Computed values

Task: estimate the SevenNet-0 (machine-learned potential) result for CuAl2-type iron digermanide.
Answer: unit cell volume (12 atoms) 173.4 Å³